Computed values

formula & symmetry & system & theory & result \\
\hline
Al5N4 & R-3m & - & rVV10 & minimum optical phonon frequency ω_min at the Γ point (imaginary modes negative) 114.0 cm^-1 \\
cubic ordered Al0.25In0.75P & P-43m & - & r²SCAN & minimum optical phonon frequency ω_min at the Γ point (imaginary modes negative) 70.06 cm^-1; mean electronic dielectric constant ε_∞ 8.924; direction-averaged n(0) 2.987; refractive index difference n_e − n_o 0.000 \\
ZrPtSSe3 & P3m1 & +2.25% biaxial strain in the (0001) plane, other dimensions held & r²SCAN+D3(BJ) & minimum optical phonon frequency ω_min at the Γ point (imaginary modes negative) 24.00 cm^-1 \\
monoclinic RbC2O2 & C2/m & - & GGA-PBEsol & minimum optical phonon frequency ω_min at the Γ point (imaginary modes negative) 65.13 cm^-1 \\
orthorhombic S (sulphur) & Cmme & at 2 GPa & HSE06+D3 & minimum optical phonon frequency ω_min at the Γ point (imaginary modes negative) 73.16 cm^-1 \\
BaHBrCl & Pm & +1% biaxial strain in the (001) plane & GGA-PBEsol & minimum optical phonon frequency ω_min at the Γ point (imaginary modes negative) 44.88 cm^-1; mean electronic dielectric constant ε_∞ 3.302; direction-averaged n(0) 1.817 \\
orthorhombic BaZn3O4 & Cmmm & - & N12 & minimum optical phonon frequency ω_min at the Γ point (imaginary modes negative) -67.42 cm^-1 \\
monoclinic Ru5Ge & P2/m & +1% uniaxial strain along [010] & HSE & minimum optical phonon frequency ω_min at the Γ point (imaginary modes negative) 11.23 cm^-1 \\